Calculated properties

Fe1 Mn2 O6 V1 (space group #123) | r2SCAN (remark: another spin order may be lower) | magnetic moment per formula unit 13.32 μB
F6 In1 Li1 Mn1 (space group #102) | r²SCAN+U | net magnetic moment 5.00 μB/formula unit